Computed values

With r2SCAN, we obtain for Heusler SnVFe$_{2}$ an orientation-averaged linear expansion coefficient α(300 K) of 12.5 ppm/K, an average linear CTE (300–1000 K) of 13.4 ppm/K, a full-QHA average linear expansion coefficient α at 300 K of 13.4 ppm/K, an electronic thermal expansion coefficient α$_{el}$ of 0.3 ppm/K, a Gruneisen constant at 300 K of 1.92 and a thermal pressure coefficient at 300 K of 5.4 MPa/K.
Experimentally, Hf (P63/mmc) has a linear thermal expansion coefficient of 5.9 10⁻⁶/K (hcp) and a Grüneisen parameter of 0.98. Calculations on α-hafnium with r2SCAN yield an orientation-averaged linear expansion coefficient α(300 K) of 6.4 ppm/K, an average linear CTE (300–1000 K) of 6.6 ppm/K, a full-QHA average linear expansion coefficient α at 300 K of 6.5 ppm/K, an electronic thermal expansion coefficient α$_{el}$ of 0.1 ppm/K, a Gruneisen constant at 300 K of 1.14 and a thermal pressure coefficient at 300 K of 2.1 MPa/K.
With r2SCAN+U, we obtain for WLuO$_{4}$ [P2/c, No. 13] an orientation-averaged linear expansion coefficient α(300 K) of 7.0 ppm/K, an average linear CTE (300–1000 K) of 8.1 ppm/K, a full-QHA average linear expansion coefficient α at 300 K of 7.3 ppm/K, a Gruneisen constant at 300 K of 1.32, a thermal pressure coefficient at 300 K of 3.5 MPa/K and a ZPE-induced relative change in equilibrium volume of 0.60 % of volume.
Calculations on 2H-tungsten disulphide with r2SCAN+rVV10 yield an orientation-averaged linear expansion coefficient α(300 K) of 6.9 ppm/K, an average linear CTE (300–1000 K) of 7.5 ppm/K, a full-QHA average linear expansion coefficient α at 300 K of 7.2 ppm/K, a Gruneisen constant at 300 K of 0.43, a thermal pressure coefficient at 300 K of 0.82 MPa/K and a ZPE-induced relative change in equilibrium volume of 0.36 % of volume.